First-principles data

We ran DFT (r2SCAN) on K substituting for La (next to 1 Ca, 3 La and 12 Pt) in CaLa3Pt8 (Cm) (1 in 9) and found that its a is 9.529 angstrom, its unit-cell edge length b is 5.503 angstrom, its lattice constant c is 9.524 angstrom, its average distance from the dopant site to its 16 nearest neighbors is 3.267 angstrom and its change in average atomic volume is -0.124 %.
When hexagonal ordered Hf₀.₅Zr₀.₅ (P6̄m2) is calculated with DFT (r2SCAN), the real part of the dielectric constant at a wavelength of 633 nm is 1.5 and the optical dielectric constant (imaginary part, 633 nm) is 33.